Computed values

Within r2SCAN+SOC, electrons in Cu3PO4 (space group I-42m) (remark: The undoped crystal's own electrons and holes change the coefficient by 10 μV/K or more up to 10²⁰ per cm³ at 300 K, up to 10²⁰ at 600 K and up to 10²⁰ at 900 K, and the second set's often at heavier doping and lower temperature too. Those values hang on the overlap, and on giving electrons and holes the same relaxation time. r2SCAN can close a real gap. HSE06 gives these bands a gap of 1.26 eV) is found to have a thermopower S with 1e+18 carriers/cm³ at 600 K of -28 μV K⁻¹, a thermopower S with 1e+19 carriers/cm³ at 600 K of -29 μV K⁻¹, a thermopower S with 1e+20 carriers/cm³ at 600 K of -33 μV K⁻¹ and a thermopower S with 1e+21 carriers/cm³ at 600 K of -32 μV K⁻¹.
Within r2SCAN+U, NiNaAsO4 (space group R-3) is found to have a pressure derivative of the band gap of 28.2 meV/GPa, a calculated volume deformation potential of the band gap a_V of -2.23 eV, a calculated hydrostatic deformation potential of the lowest direct gap (dE/d ln V) of -2.19 eV, a normalized volume derivative of the magnetic moment, (V/M)(dM/dV) of 0.00 and a modulus of hydrostatic compression of 79.1 GPa.
PtCoLaSi2 (space group P4/nmm) (at the lattice parameters of LaIrPtSi2) was studied in HSE06 hybrid DFT, where its calculated energy band gap equals 0.00 eV.
Zr2FeSi2 (space group C2/m) was studied in r2SCAN meta-GGA, where its single-crystal elastic constant C11 equals 256 GPa, its single-crystal elastic constant C12 equals 125 GPa, its single-crystal elastic constant C13 equals 46.8 GPa, its single-crystal elastic constant C22 equals 240 GPa, its single-crystal elastic constant C23 equals 93.2 GPa and its single-crystal elastic constant C33 equals 294 GPa.